First-principles data

Q: What does r2SCAN give for Mg<sub>2</sub>ZnSn (Fm-3m, no. 225)?
A: The energy above hull is 168 meV/atom, the cohesive energy is 2.08 eV/atom, the states at Fermi level is 0.25 per eV per atom, the unenhanced Sommerfeld coefficient is 2.36 mJ/(mol K²), the density is 4.65 g/cm³ and the formation energy with spin-orbit coupling is -0.041 eV/atom.

Task: estimate the r2SCAN result for TmCuAl (P-62m).
Answer: energy above hull 0.0 meV/atom, states at Fermi level 0.56 per eV per atom, unenhanced Sommerfeld coefficient 3.99 mJ/(mol K²) and density 7.90 g/cm³

Task: estimate the r²SCAN+rVV10 result for Sr2PdBi2 (C2/m).
Answer: energy above hull 41 meV/atom, cohesive energy 3.55 eV/atom, states at Fermi level 0.56 per eV per atom, unenhanced Sommerfeld coefficient 6.65 mJ/(mol K²), density 7.67 g/cm³ and formation energy with spin-orbit coupling -0.854 eV/atom

Task: estimate the r2SCAN result for Pt2CuGa (Cmmm).
Answer: energy above hull 42 meV/atom, cohesive energy 5.00 eV/atom, states at Fermi level 0.29 per eV per atom, unenhanced Sommerfeld coefficient 2.76 mJ/(mol K²), density 15.54 g/cm³ and formation energy with spin-orbit coupling -0.449 eV/atom